Computed values

Q: What does HSE06 give for AuCo2InSn4 (space group P-3m1)?
A: The ΔE_f is 0.09 eV/atom.

Task: estimate the r2SCAN result for WCrP2 (space group Imm2).
Answer: avg. spin mag. moment per Cr (own + induced) 1.9 μ_B

Q: What does r2SCAN give for Ho3SiS2 (space group No. 71)?
A: The incompressibility is 89 GPa.

Q: What does r2SCAN give for KAlF4 (space group No. 127)?
A: The minimum Al–F interatomic distance is 1.77 Å and the minimum K–F interatomic distance is 2.84 Å.